monoclinic MoO2 (10-1)/cubic CdSe (110) interface | r2SCAN+rVV10 (remark: this method failed a lab check: work of separation) | work of separation W_sep 0.612 J/m2
rhombohedral KLuS2 (0001)/hexagonal WSe2 (0001) interface | r2SCAN+rVV10 | work of separation W_sep 0.281 J/m2 | minimum interfacial distance 3.27 Å | interface dipole -2.54 eV
tetragonal MnIr (110)/c-BN (110) interface | r2SCAN+rVV10 (remark: this method failed a lab check: work of separation) | work of separation W_sep 2.24 J/m2
P-3m1 Pr2O2S(0001) on I-42d CuInSe2(101) | r2SCAN+rVV10 | work of separation W_sep 0.536 J/m2 | minimum interfacial distance 2.11 Å | interface dipole -0.940 eV
orthorhombic CoGe2 (110)/fcc Au (100) interface | r2SCAN+rVV10 | work of separation W_sep 2.61 J/m2 | minimum interfacial distance 2.52 Å | contact potential difference (CPD) -0.509 eV
cubic BaS (100)/orthorhombic YF3 (010) interface | r2SCAN+rVV10 | work of separation W_sep 0.39 J/m2 | minimum interfacial distance 2.66 Å | interface dipole -0.76 eV
P-3m1 PtS2(0001) on R3m InSe(0001) | r2SCAN+rVV10 | work of separation W_sep 0.24 J/m2 | minimum interfacial distance 3.44 Å | interface dipole 0.06 eV
fcc Au (111)/rhombohedral RbLaS2 (0001) interface | r2SCAN+rVV10 (remark: this method failed a lab check: work of separation) | work of separation W_sep 0.349 J/m2
cubic Rb2O (111)/trigonal Ge2Sb2Te5 (0001) interface | r2SCAN+rVV10 | work of separation W_sep 0.33 J/m2 | minimum interfacial distance 3.52 Å | interface dipole -2.43 eV
defect chalcopyrite ZnAl2Se4 (100)/rhombohedral MoS2 (0001) interface | r2SCAN+rVV10 | work of separation W_sep 0.16 J/m2 | minimum interfacial distance 3.38 Å | interface dipole -0.12 eV
trigonal GaPO4 (10-12)/tetragonal Sr4As2O (001) interface | r2SCAN+rVV10 | work of separation W_sep 1.86 J/m2 | minimum interfacial distance 2.35 Å | interface dipole 3.03 eV
Ag (111)–Ti-ended 211 MAX-type Ti2AlN (0001) interface | r2SCAN+rVV10 | work of separation W_sep 3.40 J/m2 | work of adhesion (lesser of the work of separation and twice the metal surface energy) 2.48 J/m2 | wetting angle 0 ° | interlayer distance at the interface 2.29 Å
tetragonal TaMoN (001)/cubic BaTe (100) interface | r2SCAN+rVV10 (remark: this method failed a lab check: work of separation) | work of separation W_sep 0.694 J/m2
rock-salt NdS (100)/trigonal HfTe2 (0001) interface | r2SCAN+rVV10 | work of separation W_sep 0.82 J/m2 | minimum interfacial distance 3.24 Å | contact potential difference (CPD) -2.43 eV
hexagonal Mg (0001)/hexagonal Tc (0001) interface | r2SCAN+rVV10 | work of separation W_sep 2.70 J/m2 | minimum interfacial distance 2.69 Å | contact potential difference (CPD) -0.880 eV
TaN (10-10) [P-6m2]/orthorhombic Nb5B6 (010) interface | r2SCAN+rVV10 | work of separation W_sep 3.66 J/m2 | minimum interfacial distance 2.04 Å | contact potential difference (CPD) 1.39 eV
cubic SrTe (100)/cubic GaAs (110) interface | r2SCAN+rVV10 | work of separation W_sep 0.303 J/m2 | minimum interfacial distance 2.79 Å | interface dipole -0.725 eV
trigonal HfTe2 (0001)/fcc Au (111) interface | r2SCAN+rVV10 | work of separation W_sep 0.753 J/m2 | minimum interfacial distance 2.79 Å | contact potential difference (CPD) -0.404 eV
Cu(111) on YVO4(100) (zircon structure) | r2SCAN+rVV10 (remark: this method failed a lab check: a work of adhesion's change between two substrates) | work of separation W_sep 0.720 J/m2 | work of adhesion (lesser of the work of separation and twice the metal surface energy) 0.716 J/m2 | wetting angle 128 °
rhombohedral Al2O3 (01-12)/orthorhombic YFeO3 (110) interface | r2SCAN+rVV10 | work of separation W_sep 2.20 J/m2 | minimum interfacial distance 1.80 Å | interface dipole 1.65 eV
orthorhombic InI (010)/trirutile MgTa2O6 (100) interface | r2SCAN+rVV10 | work of separation W_sep 0.26 J/m2 | minimum interfacial distance 2.85 Å | interface dipole -0.07 eV
Ir(111) on Ru-ended RuSi(111) (caesium chloride structure) | r2SCAN+rVV10 (remark: this method failed its lab check) | work of separation W_sep 4.00 J/m2 | work of adhesion (lesser of the work of separation and twice the metal surface energy) 4.00 J/m2 | wetting angle 68 °
Rh (001)–BaO-ended cubic perovskite-type BaSnO3 (001) interface | r2SCAN+rVV10 (remark: this method failed a lab check: a work of adhesion's change between two substrates) | work of separation W_sep 1.09 J/m2 | work of adhesion (lesser of the work of separation and twice the metal surface energy) 1.09 J/m2 | wetting angle 130 °
Cmc21 BaZnF4(010) on Fd-3m Lu2Sn2O7(110) | r2SCAN+rVV10 | work of separation W_sep 0.76 J/m2 | minimum interfacial distance 2.12 Å | interface dipole -0.02 eV
cubic FeCo (110)/cubic SiGe (110) interface | r2SCAN+rVV10 (remark: this method failed a lab check: work of separation) | work of separation W_sep 3.40 J/m2
monoclinic Ga2Se3 (010)/orthorhombic YF3 (010) interface | r2SCAN+rVV10 | work of separation W_sep 0.30 J/m2 | minimum interfacial distance 1.88 Å | interface dipole 0.27 eV
cubic HfRu (110)/trirutile ZnSb2O6 (100) interface | r2SCAN+rVV10 (remark: this method failed a lab check: work of separation) | work of separation W_sep 4.71 J/m2
monoclinic HfSe3 (10-1)/cubic InP (110) interface | r2SCAN+rVV10 | work of separation W_sep 0.602 J/m2 | minimum interfacial distance 2.31 Å | interface dipole 1.12 eV
cubic GaAs (110)/mullite-type Bi2Al4O9 (100) interface, lattice match 2 | r2SCAN+rVV10 | work of separation W_sep 0.599 J/m2 | minimum interfacial distance 1.83 Å | interface dipole 1.79 eV
Fm-3m Pt(100) on Pa-3 MgSe2(100) | r2SCAN+rVV10 (remark: this method failed a lab check: work of separation) | work of separation W_sep 2.22 J/m2
Pbca ZnSb(100) on I4mm BaSrTi2O6(110) [perovskite (100)] | r2SCAN+rVV10 | work of separation W_sep 0.37 J/m2 | minimum interfacial distance 3.00 Å | interface dipole -0.48 eV
C15 PrMg2 (111)/cuprite Cu2O (111) interface | r2SCAN+rVV10 (remark: this method failed a lab check: work of separation) | work of separation W_sep 2.69 J/m2